Computed values

Within r2SCAN, MoZrSb4 (Cm, #8) is found to have a calculated energy band gap of 0.00 eV.